Computed values

We ran r2SCAN meta-GGA on LiYW₂O₈ (P2/c, monoclinic) and found that its unit-cell volume is 291.8 Å³ and its number of atoms in the cell is 24.
We ran HSE06+D3 on NaCl-type LaSe and found that its unit-cell volume is 213.4 Å³ and its number of atoms in the cell is 8.
We ran r2SCAN meta-GGA on Rh2NiGe (P4/mmm) and found that its unit-cell volume is 51.77 Å³ and its number of atoms in the cell is 4.
When CrMn₂Pt (Fm3̄m, cubic) is calculated with GGA-PBEsol (remark: doubtful), the unit-cell volume is 210.2 Å³ and the number of formula units Z is 4.
We ran r2SCANh on Sr₂MnZrO₆ (Fm3̄m, cubic) and found that its unit-cell volume (Z = 4) is 491.6 Å³.
We ran BEEF-vdW on Fe₂CuPt (P4/mmm, tetragonal) and found that its unit-cell volume is 52.93 Å³ and its number of atoms in the cell is 4.
We ran PET-OMAD-S (machine-learned potential) on MgZnRh₂N₂ (P4/mmm, tetragonal) and found that its unit-cell volume is 70.00 Å³ and its number of atoms in the cell is 6.
When BiLuO₃ (R3c, rhombohedral) is calculated with GGA-PBEsol, the unit-cell volume (hexagonal axes) is 445.7 Å³ and the number of atoms in the cell is 30.